Calculated properties

crystal; space group; case; method; result
Sr2MnHgO2Se2; Cm; -; PET-OMat-S (machine-learned potential); average volume per atom 23.4 Å^3/atom
NbMg4PN6; Cm; lattice parameters set to Mg4AsPN6 values; RS-DDH; computed Eg (direct) 4.068 eV
Sr-Pt-Zn compound SrPtZn; P4/nmm; -; r2SCAN; E_f -0.75 eV atom⁻¹
CuSnIrS4 (copper tin iridium sulfide); Imma; -; r2SCAN; "B/G ratio 1.89; longitudinal wave speed cL 5.07 km s⁻¹; transverse elastic wave velocity vt 2.82 km s⁻¹; Debye sound velocity vD 3.14 km s⁻¹; Debye temperature 352 K; minimum lattice thermal conductivity κ_min 0.84 W/m·K"